{"compound": "scandium monosulphide", "space_group": "P63/mmc, no. 194", "system": "(11-20)-oriented surface, 5.4 Å slab", "method": "PBEsol", "vacuum work function [eV]": 2.95}
{"compound": "SrAl", "space_group": "R-3m", "system": "(11-20) surface, 4.5 Å film", "method": "r²SCAN", "vacuum work function [eV]": 2.88}
{"compound": "tetraboron carbide", "space_group": "P1, no. 1", "system": "(001)-oriented surface, top layer 2 B, then 2 B, C, C, 2 B, 2 B, B3C, 2 B, 2 B, C, C and B", "method": "r²SCAN", "vacuum work function [eV]": 4.71}
{"compound": "intermetallic Zr2IrAl3", "space_group": "R-3m, no. 166", "system": "(20-25)-oriented surface", "method": "r²SCAN", "vacuum work function [eV]": 3.97}
{"compound": "C15 Ni2Hf", "system": "(110)-oriented surface, top layer Ni, then HfNi", "method": "r²SCAN", "vacuum work function [eV]": 4.21}
{"compound": "intermetallic SrAu2", "space_group": "Imma, no. 74", "system": "(011)-oriented surface, top layer SrAu, then Au", "method": "r²SCAN", "vacuum work function [eV]": 2.83}
{"compound": "intermetallic Zr2CrZn", "space_group": "P4/mmm, no. 123", "system": "(110)-oriented surface, 11.5 Å slab", "method": "LDA", "vacuum work function [eV]": 4.39}
{"compound": "intermetallic Co2Cu5", "space_group": "Immm, no. 71", "system": "(100)-oriented surface, 6.1 Å slab", "method": "LDA", "vacuum work function [eV]": 4.53}
{"compound": "ruthenium iridium oxide (Ru7IrO16)", "space_group": "Immm, no. 71", "system": "(114)-oriented surface", "method": "r²SCAN", "vacuum work function [eV]": 5.32}
{"compound": "yttrium indium telluride (Y4InTe3)", "space_group": "Cmmm, no. 65", "system": "(201)-oriented surface", "method": "r2SCAN+rVV10", "vacuum work function [eV]": 3.45}
{"compound": "intermetallic YMgCu2", "space_group": "P63/mmc, no. 194", "system": "(10-11)-oriented surface, top layer Mg, then Y", "method": "r²SCAN", "vacuum work function [eV]": 3.09}
{"compound": "intermetallic Sc3Au4Zn2", "space_group": "I4/mmm, no. 139", "system": "(116)-oriented surface", "method": "r²SCAN", "vacuum work function [eV]": 3.55}
{"compound": "intermetallic MgZrZnIn", "space_group": "Pmmm, no. 47", "system": "(100)-oriented surface, top layer ZnIn, then MgZr", "method": "r²SCAN", "vacuum work function [eV]": 3.88}
{"compound": "lanthanum palladium phosphide (LaPdP)", "space_group": "P63/mmc, no. 194", "system": "(10-10)-oriented surface, top layer a half-occupied layer of La, then PdP", "method": "r²SCAN", "vacuum work function [eV]": 1.76}
{"compound": "ScPt2In", "space_group": "Fm-3m", "system": "(110) surface, ending in ScPt2In over ScPt2In", "method": "r²SCAN", "vacuum work function [eV]": 4.16}
{"compound": "fluorite-type Sn2Pt", "system": "(100)-oriented surface, top layer a half-occupied layer of Pt, then 2 Sn", "method": "r²SCAN", "vacuum work function [eV]": 4.69}